Ba2CaAg2 (P4/mbm) | DFT (r2SCAN) | ρλ along the worst axis: 33.8 ×10⁻¹⁶ Ω m²
Rh3PdGa4 (Pmmm) | DFT (r2SCAN) | ρλ along the worst axis: 14.7 ×10⁻¹⁶ Ω m²
Mg8IrAg2 (C2/m) | DFT (r2SCAN) | ρλ along the worst axis: 19.8 ×10⁻¹⁶ Ω m²
TiTaSe (P4/nmm) | r²SCAN+rVV10 | ρλ along the worst axis: 120 ×10⁻¹⁶ Ω m²
Fe13O14 (R-3) | r²SCAN+U | ρλ along the worst axis: 533 ×10⁻¹⁶ Ω m² | spin polarisation of the current: 100 %
LaHfNbN3 (P21/m) | DFT (r2SCAN) | ρλ along the worst axis: 49.1 ×10⁻¹⁶ Ω m²
MgRhSn4 (I4/mcm) | DFT (r2SCAN) | ρλ along the worst axis: 23.9 ×10⁻¹⁶ Ω m²
Ca2Cu4GeSb3 (P-4m2) | DFT (r2SCAN) | ρλ along the worst axis: 53.0 ×10⁻¹⁶ Ω m²
ordered Sc3In0.75Ga0.25 (P4/mmm) | DFT (r2SCAN) | ρλ along the worst axis: 29.1 ×10⁻¹⁶ Ω m² | spin polarisation of the current: 35 %
Sc2FeZn6 (C2/m) | DFT (r2SCAN) | ρλ along the worst axis: 26.4 ×10⁻¹⁶ Ω m²
Zr2FeP2 (C2/m) | DFT (r2SCAN) | ρλ along the worst axis: 78.5 ×10⁻¹⁶ Ω m²
SrCu2Zn (Pmmn) | DFT (r2SCAN) | ρλ along the worst axis: 37.1 ×10⁻¹⁶ Ω m²
Y8AsP3Te3 (R-3m) | r²SCAN+rVV10 | ρλ along the worst axis: 65.0 ×10⁻¹⁶ Ω m²
LaRhPtIn (P-6m2) | DFT (r2SCAN) | ρλ along the worst axis: 22.4 ×10⁻¹⁶ Ω m²
CuZrTiSe4 (Imma) | DFT (r2SCAN) | ρλ along the worst axis: 58.8 ×10⁻¹⁶ Ω m² | spin polarisation of the current: 63 %
MnZnB (Cmcm) | DFT (r2SCAN) | ρλ along the worst axis: 24.5 ×10⁻¹⁶ Ω m²
ordered Zr0.5Ti0.5Rh (Cmcm) | DFT (r2SCAN) | ρλ along the worst axis: 53.8 ×10⁻¹⁶ Ω m²
Ca2Rh4InAs3 (P-4m2) | DFT (r2SCAN) | ρλ along the worst axis: 31.0 ×10⁻¹⁶ Ω m²
Y2AlGe6 (C2/m) | DFT (r2SCAN) | ρλ along the worst axis: 57.1 ×10⁻¹⁶ Ω m²
IrSe2 (Pnma) | DFT (r2SCAN) | ρλ along the worst axis: 184 ×10⁻¹⁶ Ω m²
MgCu2 (P63/mmc) | DFT (r2SCAN) | ρλ along the worst axis: 10.2 ×10⁻¹⁶ Ω m²
ZrSnSe2 (R-3m) | r²SCAN+rVV10 | ρλ along the worst axis: 23.4 ×10⁻¹⁶ Ω m²
Ca2Cu4Ga5 (Immm) | DFT (r2SCAN) | ρλ along the worst axis: 28.8 ×10⁻¹⁶ Ω m²
Bi3SeS3 (P21/m) | r²SCAN+rVV10 | ρλ along the worst axis: 286 ×10⁻¹⁶ Ω m²
Sc4Sb2O (I4/mmm) | DFT (r2SCAN) | ρλ along the worst axis: 37.2 ×10⁻¹⁶ Ω m²
Cu2AgAu2Zn2 (C2/m) | DFT (r2SCAN) | ρλ along the worst axis: 13.0 ×10⁻¹⁶ Ω m²
ScCo6Ge6 (Imm2) | DFT (r2SCAN) | ρλ along the worst axis: 67.6 ×10⁻¹⁶ Ω m²
Sc8C3N (R-3m) | DFT (r2SCAN) | ρλ along the worst axis: 112 ×10⁻¹⁶ Ω m²
SrPd6Al4 (P-6m2) | DFT (r2SCAN) | ρλ along the worst axis: 20.5 ×10⁻¹⁶ Ω m²
ScHf3C4 (P2/c) | DFT (r2SCAN) | ρλ along the worst axis: 14.2 ×10⁻¹⁶ Ω m²
Rh5PdAl4 (P4/mmm) | DFT (r2SCAN) | ρλ along the worst axis: 41.0 ×10⁻¹⁶ Ω m²
SrRh (Pnma) | DFT (r2SCAN) | ρλ along the worst axis: 120 ×10⁻¹⁶ Ω m²